First-principles data

MnCr₂Se₄ [Fd-3m, No. 227] / r2SCAN and HSE06 / frequency ω of the strongest infrared-active mode 258 cm⁻¹ / integrated intensity of the strongest infrared absorption band 864 km/mol / sum of infrared (IR) band intensities 1073 km/mol / highest longitudinal-optic (LO) polar mode frequency 288 cm⁻¹
CsWH2Cl8 [P-1] / r2SCAN+U+rVV10 shifted to the HSE06 gap / n∞ 1.97 / ε_inf 3.89 / real refractive index (589 nm) 2.18 / long-wavelength refractive-index anisotropy 0.117 / birefringence at 589 nm 0.150 / absorption threshold for vertical transitions at α = 1 μm⁻¹ 2.38 eV
rutile TiO₂, O vacancy (V_O) diffusion, doubly positive / RPA+ on HSE06's orbitals (remark: In 72 sites r2SCAN's value is 1.66 eV, so it may not be converged with the cell's size; r2SCAN's value in the smaller cell, where this and the later corrections are taken, differs from the larger cell's by 0.22 eV; not checked against measurements) / migration barrier for the third-shortest hop (2.95 Å) 1.95 eV
ZrSnPtS₆ [P3m1, No. 156], sheared by +2.25% between the [11-20] and [1-100] axes / rVV10 (remark: without LO-TO splitting) / highest phonon wavenumber at q = 0 (without LO–TO splitting) 339 cm⁻¹